DFT results

| crystal | symmetry | system | functional | result |
|---|---|---|---|---|
| Ba2Ca2Sb2O | I4/mmm | - | r²SCAN+rVV10 | distance to the next valence band 0.00 eV |
| tetragonal Y2MgHfN | #123 | - | r2SCAN | permittivity at 633 nm (ε1) 3.4; permittivity at 633 nm (ε2) 15 |
| triclinic RbCON4H(010) | #2 | top layer Rb, then O, from the bulk band edges | r2SCAN | surface electron affinity 0.3 eV |
| Pt2SOTe2 | Cm | - | r²SCAN+rVV10 | volume 19 Å³ per atom |